r2SCAN+U run on Al2Fe3Si3O12 [No. 9] finished: volume of the conventional unit cell = 1536 Å³, number of formula units Z = 8
DFT-r2SCAN run on Ta3Y2NdO12 [No. 15] finished: volume of the conventional unit cell = 907.9 Å³, number of formula units Z = 4
DFT-r2SCAN run on SnCd3Pb2Te6 [No. 156] finished: volume of the conventional unit cell (Z = 1) = 371.3 Å³, volume per atom = 30.94 Å³
DFT-r2SCAN run on Co10MnB3 [No. 225] finished: volume of the conventional unit cell (112 atoms) = 1116 Å³, volume per atom = 9.960 Å³
r2SCAN+D4 run on V2ZrH4 [No. 88] finished: volume of the conventional unit cell (28 atoms) = 230.2 Å³
r2SCAN+rVV10 run on GdRbSe4 [No. 125] finished: volume of the conventional unit cell = 336.7 Å³, number of formula units Z = 2
DFT-r2SCAN run on CoTa4C2 [No. 194] finished: volume of the conventional unit cell = 190.1 Å³, number of formula units Z = 2
OFR2 run on SnAgTi [No. 216] (remark: not the ground state) finished: volume of the conventional unit cell = 249.6 Å³, number of atoms in the cell = 12, volume per atom = 20.80 Å³
DFT (LDA) run on MgCN2 [R-3m] finished: volume of the conventional unit cell (hexagonal axes, 12 atoms) = 125.3 Å³, volume per atom = 10.44 Å³
DFT-r2SCAN run on Al7Mg12Sr2 [No. 147] finished: volume of the conventional unit cell (Z = 1) = 472.5 Å³
DFT-r2SCAN run on LiFeO6Cl [P312] finished: volume of the conventional unit cell = 86.78 Å³, number of atoms in the cell = 9
r2SCAN+D3(BJ)-ATM run on Lu4Ca3O9 [No. 155] finished: volume of the conventional unit cell (hexagonal axes, Z = 3) = 686.0 Å³, volume per atom = 14.29 Å³
DFT-HSE06 run on Sc2SbSe [No. 166] finished: volume of the conventional unit cell (hexagonal axes, 12 atoms) = 271.1 Å³
DFT-r2SCAN run on Al3AuSr3Si2 [No. 189] finished: volume of the conventional unit cell (9 atoms) = 206.5 Å³
DFT-r2SCAN run on Al3Rh2Ru [No. 123] finished: volume of the conventional unit cell = 79.24 Å³, number of formula units Z = 1, volume per atom = 13.21 Å³
MACE-MPA-0 (machine-learned potential) run on Sn5OTe4 [R-3m] finished: volume of the conventional unit cell (hexagonal axes, Z = 3) = 864.6 Å³